1. MoO2F (space group No. 74): r²SCAN minimum ħω_p over polarizations 3.33 eV, intermediate principal plasma energy normalized to the largest 1, planar-surface α_s 39 %, luminous transmittance in daylight (200 nm film) 2 %, −ε_1/ε_2 at 555 nm 0.19, reflectance at 555 nm 48 %